Simulation summary

When alpha-quartz SiO2 (P3221) is calculated with rigid-ion Morse (force field), the cell volume (Z = 3) is 114.1 Å³.
We ran DFT (PBEsol) on AlGa2P3 (I-4m2) and found that its cell volume (12 atoms) is 242.5 Å³ and its volume per atom is 20.20 Å³.
When GeBi2Te4 (R3m) is calculated with r2SCAN+rVV10, the cell volume (hexagonal axes, 21 atoms) is 686.5 Å³.
When PtEuBa2O6 (Fm-3m) is calculated with r2SCAN meta-GGA, the cell volume is 600.0 Å³, the number of formula units Z is 4 and the volume per atom is 15.00 Å³.
When ZrPtSi (P63mc) is calculated with r2SCAN meta-GGA, the cell volume (Z = 2) is 103.2 Å³ and the volume per atom is 17.19 Å³.
When Ca2PI (R-3m) is calculated with PET-MAD-S 1.6 (machine-learned potential), the cell volume (hexagonal axes) is 357.9 Å³, the number of formula units Z is 3 and the volume per atom is 29.82 Å³.
We ran PBE+U on Li4SbVO6 (C2/c) and found that its cell volume (48 atoms) is 465.6 Å³.
When ZnLaAs (P3m1) is calculated with DFT-LDA, the cell volume is 64.48 Å³, the number of atoms in the cell is 3 and the volume per atom is 21.49 Å³.